Calculated properties

formula  space group  method  result
As2 Be2 Ra1  I4/mmm, #139  DFT-HSE06  volume of the unit cell (10 atoms) 204.4 Å³
Ga1 O12 P4 Rb1  C2/m, #12  DFT-r2SCAN  volume of the unit cell (Z = 4) 1062 Å³
Pb3Sn2Se2Te3  C2/m  PET-OMat-S (machine-learned potential)  volume of the unit cell 644.7 Å³; number of formula units Z 2; volume per atom 32.23 Å³
Al1 Ga1 S2 Se1  Cmc21, #36  rev-vdW-DF2  volume of the unit cell (Z = 4) 415.5 Å³; volume per atom 20.78 Å³
Co1 P1 Rh1  P4/nmm, #129  r2SCAN+rVV10  volume of the unit cell 69.93 Å³; number of atoms in the cell 6
Al1 As3 Ga3 P1  Pm, #6  GFN1-xTB (tight binding)  volume of the unit cell (8 atoms) 184.2 Å³
As4 Ca3 Hg4 Mg1  P1, #1  DFT-HSE06  volume of the unit cell 305.8 Å³; number of formula units Z 1
Ir1 Ru7  Fmm2, #42  DFT-r2SCAN  volume of the unit cell (32 atoms) 434.2 Å³; volume per atom 13.57 Å³
Ge1 O5 Sc2  C2/c, #15  DFT-r2SCAN  volume of the unit cell 1218 Å³; number of formula units Z 12
Al1 H6 Mg1 Mn1  F-43m, #216  DFT-r2SCAN  volume of the unit cell (36 atoms) 239.0 Å³; volume per atom 6.640 Å³
RuIr2  P-3m1  DFT-PBEsol  volume of the unit cell 41.50 Å³; number of formula units Z 1
CaMgPb  Pnma  DFT-PBEsol  volume of the unit cell 326.5 Å³; number of formula units Z 4